DFT results

Calculations on SnSe [I4/m] (-0.8% biaxial strain in the (001) plane) with PBEsol yield a hole mass (harmonic mean over directions) of 0.214 m_e, an energy relative to the unstrained cell of 0.430 meV/atom and a mean in-plane stress, positive in tension of -0.252 GPa. Experimentally, unstrained SnSe (orthorhombic, Pnma) has a hole mass of 0.15 m_e (density-of-states).